Computed values

| compound | space group | case | theory | remark | result |
|---|---|---|---|---|---|
| (101)-oriented YZr<sub>2</sub>N<sub>3</sub> surface | I4/mmm | Y-terminated, with N beneath and, on the other side, N-terminated, with Zr, N and Zr beneath | DFT-r2SCAN | - | mean surface energy 2.49 J/m²; mean tensile surface stress averaged over directions 0.9 N/m |
| Al5N3O3 | Pmm2 | - | DFT-PBEsol | - | theoretical widest gap near the Fermi level 3.329 eV; theoretical gap between filled and empty levels 3.329 eV |
| orthorhombic CsSnBr3 | Pnma | - | DFT-PBEsol | - | formation energy -1.35 eV/atom |
| YMgIn | P-62m | - | r2SCAN with spin–orbit coupling | The undoped crystal's own electrons and holes change the coefficient by 10 μV/K or more up to 10²⁰ per cm³ at 300 K, up to 10²¹ at 600 K and up to 10²¹ at 900 K, and the second set's often at heavier doping and lower temperature too. Those values, of which some even have their sign reversed, hang on the overlap, and on giving electrons and holes the same relaxation time. r2SCAN can close a real gap. HSE06 gives these bands no gap | undoped carriers of each sign (300 K) 3e+20 per cm³; undoped carriers of each sign (600 K) 3.5e+20 per cm³; undoped carriers of each sign (900 K) 4.4e+20 per cm³ |
| CsSrSbBr<sub>6</sub> | P312 | - | r2SCAN+rVV10 | - | formation energy -1.53 eV/atom |
| SrMn<sub>2</sub>F<sub>6</sub> | C2/m | - | r2SCAN+U | - | rms displacement along one axis at 298 K (Sr) 0.128 Å; rms displacement along one axis at 298 K (Mn) 0.106 Å; rms displacement along one axis at 298 K (F) 0.152 Å |
| K<sub>2</sub>PbSc<sub>2</sub>O<sub>6</sub> | C2/m | - | DFT-r2SCAN | - | energy above hull 34 meV/atom; cohesive energy 5.18 eV/atom; density 4.59 g/cm³; formation energy with spin-orbit coupling -2.462 eV/atom |
| PbTi<sub>2</sub>SnO<sub>6</sub> | Amm2 | -1% uniaxial strain along [100] | DFT-PBEsol | doubtful | hole mass (harmonic mean over directions) 0.523 m_e |